First-principles data

C8H6AgN3O2 in P21/c
functional: r2SCAN+rVV10
elastic constant C11: 29.4 GPa
elastic constant C12: 12.4 GPa
elastic constant C13: 14.3 GPa
elastic constant C22: 18.4 GPa
elastic constant C23: 21.6 GPa
elastic constant C33: 31.6 GPa

As7In8Sb in F-43m, No. 216
functional: DFT-r2SCAN
shear modulus: 28 GPa
elastic modulus: 71 GPa